First-principles data

When tetragonal Au₂Ti in I4/mmm, No. 139 is calculated with PBE, the spin moment of Ti is 0.47 μB. When rhombohedral TiF3 in R-3c is calculated with vdW-DF2, the spin moment of Ti is 0.73 μB. When corundum-type Ti₂O₃ in R3̄c, No. 167 is calculated with r²SCAN+D4, the spin moment of Ti is 0.00 μB.